First-principles data

Compound, Symmetry, Functional, Lattice constant a [Å], Unit cell dimension b [Å], Length of lattice vector c [Å], Crystallographic density Dx [g/cm3], Nearest-neighbor distance averaged over all atoms [Å], Average distance between B and its 4 nearest neighbours [Å]
InAl2B2As5, Imm2, HSE06, 3.766, 19.54, 5.333, 4.781, 2.235, 2.162